Calculated properties

Na2PtC6N6 [P-31m] by DFT (PBEsol) → cell volume 256.3 Å³, number of atoms in the cell 15